DFT results

With r²SCAN, we obtain for HfIr (space group #63) a volume of the conventional unit cell of 285.4 Å³ and a number of atoms in the cell of 16.
With r²SCAN, we obtain for Hf8Zr2NiSb5 (space group #97) a cell volume V (Z = 2) of 666.2 Å³ and a volume per atom of 20.82 Å³.
Calculations on MnFe5 (space group Cm) with r²SCAN yield a cell volume V of 151.1 Å³ and a number of atoms in the cell of 12.
With r²SCAN, we obtain for K3ScNb2O8 (space group #164) a unit cell volume of 228.4 Å³ and a number of atoms in the cell of 14.
Calculations on MnCo2Pt (space group Pmm2) with GGA-PBE yield a unit cell volume of 51.08 Å³ and a number of formula units Z of 1.
Calculations on Mg2AgZn2Hg (space group C2/m) with BEEF-vdW yield a cell volume V (Z = 2) of 234.9 Å³.
With r²SCAN, we obtain for scheelite SrWO4 (space group I41/a) a unit cell volume (Z = 4) of 352.1 Å³ and a volume per atom of 14.67 Å³.
With rigid-ion Morse (force field), we obtain for Ba2ZrTiO6 (space group Amm2) (remark: doubtful) a conventional cell volume (20 atoms) of 277.0 Å³.